Computed values

Within r²SCAN-L, FePt3 (space group P4/mmm) is found to have a cell volume V (Z = 1) of 59.72 Å³. Ba3HfZr2Sb6 (space group C2/m) was studied in HISS, where its cell volume V equals 774.7 Å³ and its number of formula units Z equals 2. Within AM05, delta′-Ti2N (space group I41/amd) is found to have a cell volume V of 148.5 Å³ and a number of formula units Z of 4. Cs2NaAt3 (space group P-3m1) was studied in r2SCAN, where its cell volume V (6 atoms) equals 318.7 Å³. Within r²SCAN+U+rVV10, V(AsO4)F (space group P41) is found to have a cell volume V of 349.7 Å³ and a number of formula units Z of 4. BiSbTe3 (space group C2) was studied in PBE, where its cell volume V (20 atoms) equals 713.2 Å³. Within MS2, Sn3Si3N8 (space group Pm) is found to have a cell volume V of 183.6 Å³ and a number of formula units Z of 1. Pr3Rh4Sn13-type Yb3Co4Ge13 was studied in r2SCAN, where its cell volume V (40 atoms) equals 658.4 Å³ and its volume per atom equals 16.46 Å³. ordered Nb0.75Ta0.25 (space group Fmmm) was studied in PBEsol, where its cell volume V equals 560.4 Å³, its number of atoms in the cell equals 32 and its volume per atom equals 17.51 Å³. Ti4AlSiC2 (space group P-6m2) was studied in PBEsol, where its cell volume V (Z = 1) equals 104.8 Å³. Y2ScN2 (space group Cm) was studied in r²SCAN+rVV10, where its cell volume V equals 337.5 Å³ and its number of atoms in the cell equals 20. Ni2WMoSe4Cl4 (space group P-6m2) was studied in r²SCAN+rVV10, where its cell volume V equals 241.9 Å³, its number of formula units Z equals 1 and its volume per atom equals 20.16 Å³. ordered Cd0.25Mg0.75S0.625Se0.375 (space group P3m1) was studied in PET-OMAD-S+D3(BJ) (machine-learned potential), where its cell volume V (16 atoms) equals 377.6 Å³. Within r2SCAN, ScIrGa4 (space group Cmcm) is found to have a cell volume V of 408.0 Å³, a number of formula units Z of 4 and a volume per atom of 17.00 Å³. Ba2SrWO6 (space group P21/c) was studied in r2SCAN, where its cell volume V (Z = 2) equals 317.0 Å³. Within PBEsol, MgAs2O6 (space group Cmmm) is found to have a cell volume V (Z = 4) of 351.9 Å³. Within r²SCAN+U, Li5FeF8 (space group Cmmm) is found to have a cell volume V of 276.6 Å³ and a number of formula units Z of 2. Ta8Ni (space group I4/mmm) was studied in MACE-MPA-0 (machine-learned potential), where its cell volume V (Z = 2) equals 313.8 Å³ and its volume per atom equals 17.44 Å³. RhPt2Al4 (space group R-3m) was studied in PBEsol, where its cell volume V (hexagonal axes, Z = 3) equals 315.1 Å³. Within LDA, AlIrLi2 (space group I4/mmm) is found to have a cell volume V (Z = 2) of 105.3 Å³. Within LDA, Ag2AuCu5 (space group Amm2) is found to have a cell volume V of 208.4 Å³ and a number of formula units Z of 2. Within EAM (force field), W4Mo (space group I4/m) is found to have a cell volume V of 158.8 Å³ and a number of formula units Z of 2. TaW2N3 (space group P-6m2) was studied in LDA, where its cell volume V (Z = 1) equals 60.09 Å³. MoRu4Al3 (space group P4/mmm) was studied in r2SCAN, where its cell volume V (Z = 1) equals 109.1 Å³. Mg2AlO2(BO3) (space group Pbam) was studied in r2SCAN, where its cell volume V equals 321.8 Å³, its number of formula units Z equals 4 and its volume per atom equals 8.940 Å³. fluorite-type platinum dialuminide (space group Fm-3m) was studied in SevenNet-l3i5 (machine-learned potential), where its cell volume V equals 210.2 Å³ and its number of atoms in the cell equals 12. AuTa16Mo7O48 (space group P-1) was studied in r²SCAN+U, where its cell volume V equals 865.4 Å³ and its number of atoms in the cell equals 72. Ca4NiAu7 (space group P1) was studied in r2SCAN, where its cell volume V (12 atoms) equals 259.8 Å³. Within PBEsol+D3(BJ), ordered Mg0.5Zn0.5Se0.5Te0.5 (space group R3m) is found to have a cell volume V (hexagonal axes, 12 atoms) of 315.0 Å³. Within HSE06, Na2ZnRhO4 (space group P2/m) is found to have a cell volume V of 86.16 Å³ and a number of formula units Z of 1. ordered CdIn1.5Ga0.5O4 (space group R-3m) was studied in r²SCAN+D4, where its cell volume V (hexagonal axes, 42 atoms) equals 552.1 Å³ and its volume per atom equals 13.15 Å³. Within HSE06+D3, aluminium monoselenide (AlSe) (space group R3m) is found to have a cell volume V (hexagonal axes) of 286.6 Å³ and a number of atoms in the cell of 12.